Within PET-OMAD-S (machine-learned potential), Al2AsSb (space group P-4m2) is found to have a volume of the unit cell of 103.6 Å³ and a number of formula units Z of 1. hexagonal sodium phosphide (space group P6$_{3}$/mmc) was studied in PBEsol, where its cell volume (8 atoms) equals 184.4 Å³. Within optB88-vdW, cubic perovskite lead metastannate (space group Pm$\bar{3}$m) is found to have a unit cell volume (5 atoms) of 71.28 Å³ and a volume per atom of 14.26 Å³. Within MACE-MPA-0 (machine-learned potential), IrNi2Sb6 (space group P-31m) is found to have a cell volume V (Z = 1) of 201.0 Å³. Co$_{8}$SiGe$_{3}$ (space group Pm$\bar{3}$m) was studied in PET-OMat-S (machine-learned potential), where its volume of the conventional unit cell equals 157.3 Å³ and its number of formula units Z equals 1. NbW2MoS8 (space group P3m1) was studied in GFN1-xTB (tight binding), where its unit cell volume equals 204.0 Å³ and its number of atoms in the cell equals 12. MgPdTe (space group F-43m) was studied in r2SCAN-L, where its unit cell volume equals 259.6 Å³, its number of formula units Z equals 4 and its volume per atom equals 21.64 Å³. GdPb$_{3}$ (space group Pm$\bar{3}$m) was studied in r²SCAN, where its conventional cell volume (Z = 1) equals 115.2 Å³. disodium oxalate (space group Fddd) was studied in r²SCAN, where its unit cell volume equals 770.6 Å³ and its number of atoms in the cell equals 64. Within PET-OMat-S (machine-learned potential), WN (space group P63/mmc) is found to have a unit cell volume of 40.81 Å³ and a number of atoms in the cell of 4. Within LDA, Na$_{2}$Mg(CO$_{3}$)$_{2}$ (space group R$\bar{3}$) is found to have a unit cell volume (hexagonal axes, 33 atoms) of 325.7 Å³ and a volume per atom of 9.870 Å³. ScWO$_{4}$ (space group Cmmm) was studied in r2SCAN+U, where its volume of the conventional unit cell equals 140.4 Å³ and its number of atoms in the cell equals 12. Within r2SCANh, La$_{3}$Zn (space group Pm$\bar{3}$m) is found to have a unit-cell volume (4 atoms) of 123.0 Å³ and a volume per atom of 30.74 Å³. Within PET-OMAD-S (machine-learned potential), B2 CaPd is found to have a cell volume V (Z = 1) of 41.68 Å³. Ag$_{8}$Ge$_{4}$TeSe$_{4}$S$_{7}$ (space group P1) was studied in r2SCANh, where its volume of the unit cell equals 579.1 Å³, its number of formula units Z equals 1 and its volume per atom equals 24.13 Å³. Within r²SCAN, SrAg2Ge2 (space group I4/mmm) is found to have a cell volume V (Z = 2) of 215.0 Å³ and a volume per atom of 21.50 Å³.